DFT results

DFT-r2SCAN predicts that Ca4AlTi3Si4O19F [P-1, No. 2] has an energy spacing of the two uppermost valence bands of 0.00 eV. DFT-r2SCAN gives Cs2SnF4 [Cmcm] an energy spacing of the two uppermost valence bands of 1.56 eV. DFT-r2SCAN predicts that NaBiCd2O4 [I-4m2, No. 119] has an energy spacing of the two uppermost valence bands of 1.12 eV. DFT-r2SCAN predicts that CdO [Pm-3n, No. 223] has an energy spacing of the two uppermost valence bands of 0.00 eV. DFT-r2SCAN gives ThZrF8 [P21/c, No. 14] an energy spacing of the two uppermost valence bands of 0.00 eV. r²SCAN+rVV10 gives Sr3AsP [P21/c, No. 14] an energy spacing of the two uppermost valence bands of 0.00 eV. DFT-r2SCAN gives CsNaZnH4 [P21/m, No. 11] an energy spacing of the two uppermost valence bands of 0.10 eV. DFT-r2SCAN predicts that BiB2O4F [P32] has an energy spacing of the two uppermost valence bands of 0.01 eV.